Computed values

With r2SCAN meta-GGA, we obtain for La5Pt2Al3 (Cmcm) a DOS at E$_F$ of 0.80 per eV per atom.

With r2SCAN meta-GGA, we obtain for orthorhombic Sn$_2$Au$_3$Ca$_3$ (Cmcm) a DOS at E$_F$ of 0.55 per eV per atom.

Calculations on orthorhombic In$_3$Mg$_5$ (Cmmm) with r2SCAN meta-GGA yield a DOS at E$_F$ of 0.37 per eV per atom.

Calculations on tetragonal Zn$_4$MgLa$_2$Ge$_3$ (P$\bar{4}$m2) with r2SCAN meta-GGA yield a DOS at E$_F$ of 0.25 per eV per atom.

With r2SCAN meta-GGA, we obtain for ThCd2Pb (P4/mmm) a DOS at E$_F$ of 0.47 per eV per atom.

With r2SCAN meta-GGA, we obtain for orthorhombic Ta$_2$TiP (Cmcm) a DOS at E$_F$ of 0.48 per eV per atom.

With r2SCAN meta-GGA, we obtain for trigonal GaZn$_7$Ag$_4$ (P$\bar{3}$m1) a DOS at E$_F$ of 0.27 per eV per atom.

Calculations on tetragonal Ir$_4$FeY$_2$Si$_3$ (P$\bar{4}$m2) with r2SCAN meta-GGA yield a DOS at E$_F$ of 0.43 per eV per atom.

Calculations on orthorhombic Ru$_5$Nb$_6$Ta (Cmmm) with r2SCAN meta-GGA yield a DOS at E$_F$ of 0.92 per eV per atom.

Calculations on BaCaPt2 (P-6m2) with r2SCAN meta-GGA yield a DOS at E$_F$ of 0.33 per eV per atom.

Calculations on YScP (I4/mmm) with r2SCAN meta-GGA yield a DOS at E$_F$ of 1.01 per eV per atom.

With r2SCAN meta-GGA, we obtain for BaCa3Pd (Cm) a DOS at E$_F$ of 0.69 per eV per atom.

With r2SCAN meta-GGA, we obtain for Pd5CuAg2 (I4/mmm) a DOS at E$_F$ of 0.74 per eV per atom.

Calculations on hexagonal SnGaHf$_4$N$_2$ (P$\bar{6}$m2) with r2SCAN meta-GGA yield a DOS at E$_F$ of 0.36 per eV per atom.

Calculations on Ca3Pd3Cu (Cmcm) with r2SCAN meta-GGA yield a DOS at E$_F$ of 0.40 per eV per atom.

With r2SCAN meta-GGA, we obtain for cubic AlMn$_4$Hf (F$\bar{4}$3m) a DOS at E$_F$ of 0.60 per eV per atom.

Calculations on orthorhombic AlGa$_3$Hf$_3$ (Cmcm) with r2SCAN meta-GGA yield a DOS at E$_F$ of 0.45 per eV per atom.

With r2SCAN meta-GGA, we obtain for A15 SnZr$_3$ (Pm$\bar{3}$n) a DOS at E$_F$ of 1.00 per eV per atom.

With r2SCAN meta-GGA, we obtain for cubic In$_4$Pt$_{13}$Sc$_6$ (Im$\bar{3}$m) a DOS at E$_F$ of 0.53 per eV per atom.

Calculations on tetragonal Rh$_5$Cr$_2$Mo (I4/mmm) with r2SCAN meta-GGA yield a DOS at E$_F$ of 0.89 per eV per atom.

With r2SCAN meta-GGA, we obtain for tetragonal CuIr$_4$Ca$_2$Ge$_3$ (P$\bar{4}$m2) a DOS at E$_F$ of 0.34 per eV per atom.

With r2SCAN meta-GGA, we obtain for trigonal Zn$_2$Au$_3$Zr (P$\bar{3}$m1) a DOS at E$_F$ of 0.39 per eV per atom.

Calculations on Sc3GaO (Cmcm) with r2SCAN meta-GGA yield a DOS at E$_F$ of 0.63 per eV per atom.

Calculations on hexagonal Rh$_2$La$_3$CaSi$_6$ (P6/mmm) with r2SCAN meta-GGA yield a DOS at E$_F$ of 0.33 per eV per atom.

Calculations on orthorhombic LaPTe (Pnma) with r2SCAN+rVV10 yield a DOS at E$_F$ of 0.058 per eV per atom.

With r2SCAN+rVV10, we obtain for tetragonal Sn$_2$InBiTe$_4$ (I$\bar{4}$m2) a DOS at E$_F$ of 0.21 per eV per atom.

Calculations on orthorhombic Ru$_2$Y$_3$Ge$_3$ (Cmcm) with r2SCAN meta-GGA yield a DOS at E$_F$ of 0.38 per eV per atom.

With r2SCAN+rVV10, we obtain for InBi2 (P21/m) a DOS at E$_F$ of 0.33 per eV per atom.

With r2SCAN meta-GGA, we obtain for triclinic AlInSr$_4$ (P$\bar{1}$) a DOS at E$_F$ of 0.42 per eV per atom.

With r2SCAN meta-GGA, we obtain for orthorhombic PtCa$_2$P (Amm2) a DOS at E$_F$ of 0.60 per eV per atom.

With r2SCAN meta-GGA, we obtain for monoclinic Au$_2$RhBa$_6$O (P2$_1$/c) a DOS at E$_F$ of 0.64 per eV per atom.

With r2SCAN meta-GGA, we obtain for LuGa3 (Pm-3m) a DOS at E$_F$ of 0.41 per eV per atom.